We ran LDA on KZn2BS3Cl2 (space group R32) and found that its conventional cell volume (hexagonal axes, 27 atoms) is 583.2 Å³ and its volume per atom is 21.60 Å³.
We ran r²SCAN on half-Heusler LuPtSb and found that its conventional cell volume (12 atoms) is 273.8 Å³.
We ran r²SCAN on Th4CdGa3 (space group Imm2) and found that its conventional cell volume (16 atoms) is 426.1 Å³.
When CdZn2O3 (space group Cc) is calculated with PBEsol, the conventional cell volume is 312.7 Å³, the number of formula units Z is 4 and the volume per atom is 13.03 Å³.
When Zr3SnGeC3 (space group R3m) is calculated with PET-MAD-S 1.6 (machine-learned potential), the conventional cell volume (hexagonal axes) is 423.4 Å³ and the number of atoms in the cell is 24.
We ran r²SCAN on Mo3Rh (space group Pm-3n) and found that its conventional cell volume (Z = 2) is 122.1 Å³.
We ran HSE06 on K2LiAgThO4 (space group Cm) and found that its conventional cell volume (18 atoms) is 305.1 Å³ and its volume per atom is 16.95 Å³.
We ran r2SCAN+rVV10 on Y6GeTe3Se2 (space group C2/m) and found that its conventional cell volume is 639.4 Å³, its number of formula units Z is 2 and its volume per atom is 26.64 Å³.